DFT results

Q: What does r2SCAN meta-GGA give for Co2OsGe4Te2 [Pc, #7]?
A: The net magnetic moment is 0.00 μB/formula unit.

Task: estimate the r2SCAN meta-GGA result for Y6OsO12 [R-3, #148] (remark: the magnetic order is undecided).
Answer: magnetic moment per formula unit 0.00 μB

Task: estimate the HSE06+D3 result for Tl4In2Se5 [P31m].
Answer: magnetic moment per formula unit 0.00 μB

Task: estimate the r2SCAN meta-GGA result for BaCaPd [P21/c, #14].
Answer: magnetic moment 0.00 μB/formula unit

Task: estimate the r2SCAN+rVV10 result for Ca3O2(OH)2 [R-3m, #166].
Answer: net magnetic moment 0.00 μB/formula unit

Q: What does PBE+U give for RbK5Mn2O7 [Pc] (remark: another spin order may be lower)?
A: The M_tot per f.u. is 6.0 μ_B.

Task: estimate the r2SCAN+U result for LaBiMn2O6 [Pmc21].
Answer: magnetic moment 8.0 μB per formula unit

Q: What does HSE06 hybrid DFT give for SnSi2O6 [C2/c, #15]?
A: The magnetic moment is 0.00 μB/formula unit.

Task: estimate the WC result for Pd6NiBi [P4/mmm, #123] (remark: another spin order may be lower).
Answer: total magnetic moment 1.24 μB/formula unit

Task: estimate the r2SCAN+U result for CaV(AsO4)2 [C2/m, #12].
Answer: total spin moment 0.00 μB/formula unit

Q: What does r2SCAN meta-GGA give for LuAgSe2 [P-3m1]?
A: The magnetic moment is 0.00 μB/formula unit.

Q: What does DFT-LDA give for Cu2NiSiO5 [C2/m, #12] (remark: other calculations of this phase find no net moment)?
A: The net moment per formula unit is 1.59 μB.

Q: What does r2SCAN+rVV10 give for SnGeTeS [R3m, #160]?
A: The magnetic moment is 0.00 μB per formula unit.

Q: What does DFT (PBEsol) give for CoNiSi2 [Pmm2, #25]?
A: The total magnetic moment per formula unit is 0.24 μB.

Task: estimate the DFT-LDA result for Fe7Ni3 [C2/m, #12].
Answer: net moment per formula unit 14.83 μB

Q: What does vdW-DF2 give for NiCo6Ge [P-6m2, #187] (remark: another spin order may be lower)?
A: The magnetic moment is 9.34 μB per formula unit.

Q: What does r2SCAN+U give for Li2V5O12 [P1, #1]?
A: The total spin moment is 0.00 μB/formula unit.

Q: What does r2SCAN+U give for Ba2La2NiTe2O12 [R-3]?
A: The total magnetic moment is 0.00 μB per formula unit.

Q: What does r2SCAN+U give for Ca2Hg2FeO5 [R-3m, #166]?
A: The net magnetic moment is 0.00 μB/formula unit.

Task: estimate the r2SCAN meta-GGA result for BiAlTeO6 [P312, #149].
Answer: M_tot 0.00 μB per formula unit

Task: estimate the r2SCAN meta-GGA result for ScRh3Ga2 [Cmmm, #65].
Answer: total magnetic moment 0.00 μB/formula unit

Q: What does r2SCAN meta-GGA give for LaIrIn5 [P4/mmm, #123]?
A: The total spin moment per formula unit is 0.00 μB.

Q: What does r2SCAN+rVV10 give for MgCdAs8 [P-1]?
A: The net magnetic moment is 0.00 μB/formula unit.

Q: What does r2SCAN+rVV10 give for Sb4(AsN2)(N3)11 [P1]?
A: The magnetic moment per formula unit is 0.00 μB.

Task: estimate the r2SCAN+rVV10 result for PbLaFeSnO6 [Pc, #7] (remark: not the ground state).
Answer: magnetic moment per formula unit 5.0 μB

Task: estimate the r2SCAN+U result for K3NiPd2O6 [C2/m, #12].
Answer: magnetic moment 3.0 μB/formula unit

Task: estimate the r2SCAN meta-GGA result for BaCo2In9 [P6/mmm, #191].
Answer: magnetic moment 0.00 μB/formula unit

Q: What does r2SCAN meta-GGA give for Sm3OSF5 [Pm, #6] (remark: 4f moments left out)?
A: The total magnetic moment is 0.00 μB per formula unit.

Q: What does r2SCAN+rVV10 give for BaMgSbBr [P-3m1, #164]?
A: The total magnetic moment is 0.00 μB per formula unit.

Task: estimate the r2SCAN+rVV10 result for magnesium polonide [P63/mmc, #194].
Answer: magnetic moment 0.00 μB per formula unit

Q: What does HSE06 hybrid DFT give for CdAlSiAs3 [I-42d, #122]?
A: The M_tot per f.u. is 0.00 μ_B.

Task: estimate the r2SCAN meta-GGA result for Mg2Ir2BeB [P3212, #153].
Answer: net moment per formula unit 0.00 μB